DFT results

According to PBEsol, rhombohedral Co₂Pd₂Ni (R3m, no. 160) (remark: another spin order may be lower) has a total magnetic moment of 4.57 μB per formula unit.
At the PBEsol level, CrAu4 (I4/m) (remark: other calculations of this phase find no net moment) shows a total magnetic moment of 3.67 μB per formula unit.
According to PBE, orthorhombic TiMoP₂ (Imm2, no. 44) has a total magnetic moment of 0.00 μB per formula unit.
At the r2SCAN level, rhombohedral PbMn₄SeTe₄ (R3m, no. 160) (remark: another spin order may be lower) shows a total magnetic moment of 19.96 μB per formula unit.
According to PBEsol, triclinic Pd₃Pt₅Au₄ (P1̄, no. 2) has a total magnetic moment of 0.00 μB per formula unit.
At the r2SCAN level, orthorhombic TiHf₂NbO₈ (Cmm2, no. 35) (remark: another spin order may be lower) shows a total magnetic moment of 1.00 μB per formula unit.
At the r2SCAN+rVV10 level, orthorhombic GaTi₄Ge₂SbO₁₆ (Pmma, no. 51) shows a total magnetic moment of 0.00 μB per formula unit.
At the r2SCAN+rVV10 level, trigonal KTlPaI₆ (P3̄1c, no. 163) shows a total magnetic moment of 0.00 μB per formula unit.
At the PBE level, monoclinic Ag₂NiO₂ (C2/m, no. 12) shows a total magnetic moment of 0.00 μB per formula unit.
At the r2SCAN level, K5AmMo4O16 (P2/m) shows a total magnetic moment of 6.00 μB per formula unit.
According to HSE06, TiPo3O8 (Ia-3) has a total magnetic moment of 0.00 μB per formula unit.
At the r2SCAN level, AgMnSnS4 (Imma) shows a total magnetic moment of 0.00 μB per formula unit.
At the r2SCAN level, Mn7InN2 (P4/mmm) shows a total magnetic moment of 2.61 μB per formula unit.
According to r2SCAN, rhombohedral Ca₃ZnV₂O₈ (R3̄m, no. 166) (remark: another spin order may be lower) has a total magnetic moment of 2.00 μB per formula unit.
According to r2SCAN+rVV10, tetragonal Mg₂CdZn₂Te₅ (I4̄m2, no. 119) has a total magnetic moment of 0.00 μB per formula unit.
According to r2SCAN, rhombohedral diiron arsenide (R3̄m, no. 166) has a total magnetic moment of 0.00 μB per formula unit.